Calculated properties

r²SCAN+rVV10 gives BiScSe3 [P21/m] a volume of the conventional unit cell of 273.9 Å³ and a number of atoms in the cell of 10.
DFT (r2SCAN) gives NH4ZnBP2O8 [P-1] a volume of the conventional unit cell of 352.2 Å³ and a number of atoms in the cell of 34.
hybrid DFT (HSE06) predicts that La2IrTe [R-3m] has a volume of the conventional unit cell (hexagonal axes) of 361.3 Å³, a number of formula units Z of 3 and a volume per atom of 30.11 Å³.
DFT-LDA predicts that cubic Al4Co3Pt [Im-3m] has a volume of the conventional unit cell (16 atoms) of 188.5 Å³.
DFT (r2SCAN) predicts that orthorhombic Ga2OsY [Cmcm] has a volume of the conventional unit cell of 293.9 Å³, a number of formula units Z of 4 and a volume per atom of 18.37 Å³.
DFT (r2SCAN) gives orthorhombic VHfO4 [Pmc21] a volume of the conventional unit cell of 214.0 Å³ and a number of formula units Z of 2.
HSE06+D3 gives orthorhombic SnCaI4 [Pmm2] a volume of the conventional unit cell (Z = 1) of 235.3 Å³.
PET-MAD-S 1.6 (machine-learned potential) gives Mo4Pt [R-3m] a volume of the conventional unit cell (hexagonal axes, 15 atoms) of 235.1 Å³.
DFT (r2SCAN) predicts that orthorhombic AlZr4N2 [Cmcm] has a volume of the conventional unit cell (Z = 4) of 443.5 Å³.
EAM (force field) predicts that monoclinic Mo2W3Ta [Cm] has a volume of the conventional unit cell of 193.8 Å³, a number of formula units Z of 2 and a volume per atom of 16.15 Å³.
DFT (PBEsol) gives Ga2Sc3N5 [C2/m] a volume of the conventional unit cell (20 atoms) of 210.8 Å³ and a volume per atom of 10.54 Å³.
vdW-DF-cx predicts that cubic barium fluorotitanate [Fm-3m] has a volume of the conventional unit cell of 707.4 Å³, a number of formula units Z of 4 and a volume per atom of 22.11 Å³.
DFT (r2SCAN) predicts that orthorhombic Nb3N [C2221] has a volume of the conventional unit cell of 239.7 Å³ and a number of atoms in the cell of 16.
DFT (PBEsol) predicts that trigonal Nb3ZrC2N2 [P3m1] has a volume of the conventional unit cell of 88.19 Å³, a number of formula units Z of 1 and a volume per atom of 11.02 Å³.
PET-OMAD-S (machine-learned potential) gives trigonal ZnCdSe2 [P3m1] a volume of the conventional unit cell of 100.7 Å³, a number of formula units Z of 1 and a volume per atom of 25.19 Å³.
DFT-LDA predicts that rhombohedral In2LaCsI6 [R3] has a volume of the conventional unit cell (hexagonal axes) of 1364 Å³, a number of formula units Z of 3 and a volume per atom of 45.48 Å³.
DFT (r2SCAN) gives cubic AlAu4 [P213] a volume of the conventional unit cell of 339.8 Å³ and a number of formula units Z of 4.
r²SCAN+U gives monoclinic Fe4MgBaO7 [Cc] a volume of the conventional unit cell (52 atoms) of 670.8 Å³.
DFT (PBEsol) gives orthorhombic germanium oxide [C2221] a volume of the conventional unit cell of 391.8 Å³ and a number of atoms in the cell of 24.
DFT (PBEsol) gives cubic PdMoHf2 [Fm-3m] a volume of the conventional unit cell of 278.9 Å³, a number of atoms in the cell of 16 and a volume per atom of 17.43 Å³.
DFT (r2SCAN) gives rhombohedral ZnMoO2 [R-3m] a volume of the conventional unit cell (hexagonal axes, 12 atoms) of 140.6 Å³.
PBE+D3 gives body-centered cubic metallic silver a volume of the conventional unit cell of 34.11 Å³ and a number of atoms in the cell of 2.
DFT (r2SCAN) gives monoclinic AlPON2 [C2/c] a volume of the conventional unit cell of 356.8 Å³, a number of atoms in the cell of 40 and a volume per atom of 8.920 Å³.
SevenNet-0+D3(BJ) (machine-learned potential) gives H12CuSnN2O6 [P-1] a volume of the conventional unit cell of 168.1 Å³ and a number of atoms in the cell of 22.
r²SCAN+rVV10 gives β-gallium mononitride a volume of the conventional unit cell of 90.40 Å³ and a number of atoms in the cell of 8.
DFT (r2SCAN) gives monoclinic Al4Ni2Rh [C2/m] a volume of the conventional unit cell of 188.3 Å³ and a number of formula units Z of 2.
PBE+D3 gives rocksalt nickel monoxide (remark: D3 may have made this false) a volume of the conventional unit cell (8 atoms) of 72.48 Å³ and a volume per atom of 9.060 Å³.
hybrid DFT (HSE06) gives CuAsTe [Pnma] a volume of the conventional unit cell (12 atoms) of 300.2 Å³.
PET-MAD-S 1.6 (machine-learned potential) gives cubic Si5C3 [P-43m] a volume of the conventional unit cell (8 atoms) of 99.70 Å³.
DFT (r2SCAN) gives VW4Pb [I4/mmm] a volume of the conventional unit cell (24 atoms) of 430.3 Å³.
r²SCAN+rVV10 gives tetragonal silicon(IV) oxide [I4/m] a volume of the conventional unit cell (72 atoms) of 1055 Å³.
DFT (r2SCAN) gives monoclinic IrB2H [P2/c] a volume of the conventional unit cell of 171.5 Å³ and a number of formula units Z of 4.